Simulation summary

| formula | functional | remark | valence offset (film less substrate) [eV] | conduction offset (film less substrate) [eV] |
|---|---|---|---|---|
| AgGaS2 (110)/ZnGeP2 (110) | r2SCAN+rVV10 with HSE06 band edges | this method missed its lab check | -0.75 | -0.34 |
| AlP (110)/rhombohedral Ga2O3 (01-12) | r2SCAN+rVV10 with HSE06 band edges | - | 2.88 | 0.51 |
| R-3m CuInO2(11-20) on P42/mnm Bi2MgO6(110) | r2SCAN+rVV10 with HSE06 band edges | - | 0.77 | 1.39 |
| XeF4 (11-1)/AgCoO2 (0001) | r2SCAN+rVV10 with HSE06 band edges | - | -1.58 | 0.276 |